HSEsol gives CdPb15Te16 (#229) a ΔHf of -0.43 eV/atom.

DFT (r2SCAN) gives Ba4Si3Zn (#25) a bulk modulus B of 28 GPa.